When TbZnPO in R-3m, rhombohedral is calculated with r²SCAN, the main component V_zz of the EFG tensor at Zn is 3.51 ×10²¹ V/m², the quadrupole asymmetry parameter for zinc is 0.00, the Zn NQCC (absolute value) is 10.4 MHz, the highest-frequency Zn NQR line is 3.11 MHz, the main component V_zz of the EFG tensor at P is 0.62 ×10²¹ V/m² and the quadrupole asymmetry parameter for phosphorus is 0.00.
We ran r2SCAN+U on Tb₂CuGe₄O₁₂ in P-1, triclinic and found that its main component V_zz of the EFG tensor at Cu is -15.0 ×10²¹ V/m², its quadrupole asymmetry parameter for copper is 0.02, its Cu NQCC (absolute value) is 79.9 MHz and its highest-frequency Cu NQR line is 40.0 MHz.
When Ac₂CrO₆ in C2/c, monoclinic is calculated with r²SCAN, the main component V_zz of the EFG tensor at Cr is 1.33 ×10²¹ V/m², the quadrupole asymmetry parameter for chromium is 0.25, the Cr NQCC (absolute value) is 4.81 MHz, the highest-frequency Cr NQR line is 2.43 MHz, the main component V_zz of the EFG tensor at Ac is -12.8 ×10²¹ V/m² and the quadrupole asymmetry parameter for actinium is 0.47.
When Ra₃SrSn₂O₆ in P-3m1, trigonal is calculated with r²SCAN, the main component V_zz of the EFG tensor at O is 4.09 ×10²¹ V/m², the quadrupole asymmetry parameter for oxygen is 0.51, the O NQCC (absolute value) is 2.53 MHz and the highest-frequency O NQR line is 0.726 MHz.
We ran r2SCAN+rVV10 on chalcopyrite silver aluminium telluride and found that its main component V_zz of the EFG tensor at Ag is 2.68 ×10²¹ V/m², its quadrupole asymmetry parameter for silver is 0.00, its main component V_zz of the EFG tensor at Al is -0.05 ×10²¹ V/m², its quadrupole asymmetry parameter for aluminum is 0.00, its Al NQCC (absolute value) is 0.177 MHz and its highest-frequency Al NQR line is 0.053 MHz.
When La2SnTe in R-3m is calculated with r2SCAN+rVV10, the main component V_zz of the EFG tensor at Te is -3.44 ×10²¹ V/m² and the quadrupole asymmetry parameter for tellurium is 0.00.
When Ca₃CuNi₂(PO₄)₄ in C2/c, monoclinic is calculated with r2SCAN+U, the main component V_zz of the EFG tensor at Cu is -9.98 ×10²¹ V/m², the quadrupole asymmetry parameter for copper is 0.21, the Cu NQCC (absolute value) is 53.1 MHz, the highest-frequency Cu NQR line is 26.8 MHz, the main component V_zz of the EFG tensor at Ni is 7.15 ×10²¹ V/m² and the quadrupole asymmetry parameter for nickel is 0.29.
We ran r2SCAN+rVV10 on Ba3HfS5 in I4/mcm and found that its main component V_zz of the EFG tensor at Hf is -8.56 ×10²¹ V/m², its quadrupole asymmetry parameter for hafnium is 0.00, its Hf NQCC (absolute value) is 698 MHz and its highest-frequency Hf NQR line is 150 MHz.